DFT results

| Formula | Space group | Functional | Remark | Result |
|---|---|---|---|---|
| orthorhombic Sr3ZrSn2O9 | Pmm2, No. 25 | DFT (r2SCAN) | doubtful | conventional cell volume 205.3 Å³; number of atoms in the cell 15; volume per atom 13.69 Å³ |
| monoclinic RbCoZrS3 | P2_1/m, No. 11 | DFT (r2SCAN) | - | conventional cell volume 282.4 Å³; number of formula units Z 2 |
| rhombohedral Ti5O8 | R3, No. 146 | r2SCAN+U | - | conventional cell volume (hexagonal axes, 117 atoms) 1312 Å³ |
| Sb2Se3 | P-3m1 | HSE06+D3 | - | conventional cell volume 138.3 Å³; number of atoms in the cell 5 |
| rhombohedral TlSnBr3 | R3c, No. 161 | r2SCAN+rVV10 | - | conventional cell volume (hexagonal axes, 30 atoms) 1031 Å³ |
| LiMg2CoFeS5 | P1 | DFT (r2SCAN) | - | conventional cell volume (20 atoms) 414.0 Å³ |
| rhombohedral SnI2 (tin(II) iodide) | R-3m, No. 166 | DFT (LDA) | - | conventional cell volume (hexagonal axes, Z = 3) 342.3 Å³; volume per atom 38.03 Å³ |
| trigonal ordered CdS0.625Se0.375 | P3m1, No. 156 | PET-OMat-S (machine-learned potential) | - | conventional cell volume 440.1 Å³; number of atoms in the cell 16; volume per atom 27.51 Å³ |
| monoclinic LiSbO2 | P2_1/c, No. 14 | r2SCAN+rVV10 | - | conventional cell volume (Z = 4) 228.0 Å³ |
| HgZn4SSe4 | F222 | PET-MAD-S 1.6 (machine-learned potential) | - | conventional cell volume 932.8 Å³; number of formula units Z 4; volume per atom 23.32 Å³ |
| tetragonal V3PtZn8 | P4/mmm, No. 123 | MACE-MPA-0 (machine-learned potential) | not the ground state | conventional cell volume 171.5 Å³; number of formula units Z 1 |
| SbTe4 | P4/mcc | PET-OMat-S (machine-learned potential) | - | conventional cell volume 340.7 Å³; number of atoms in the cell 10; volume per atom 34.07 Å³ |
| ZnCdGa4O8 | F-43m | GFN1-xTB (tight binding) | - | conventional cell volume (56 atoms) 665.5 Å³ |
| rhombohedral Sc3MgRu4 | R-3m, No. 166 | DFT (r2SCAN) | - | conventional cell volume (hexagonal axes, 24 atoms) 382.8 Å³; volume per atom 15.95 Å³ |
| cubic ScCo4Au | F-43m, No. 216 | DFT (r2SCAN) | - | conventional cell volume (24 atoms) 319.4 Å³ |
| cubic Zn6Ag2B | Fm-3m, No. 225 | DFT-PBEsol | - | conventional cell volume (Z = 4) 511.7 Å³; volume per atom 14.22 Å³ |